DFT results

eta6-Cu$_5$Sn$_4$ by r²SCAN => volume of the unit cell (Z = 6) 943.4 Å³